DFT results

Crystal & Symmetry & Functional & Sommerfeld constant γ [mJ/(mol K²)] \\
\hline
LiNiBe4 & F-43m & PBEsol with the coupling to phonons & 8.23 \\
Ti4ZnB6 & Cmmm, No. 65 & PBEsol with the coupling to phonons & 7.11 \\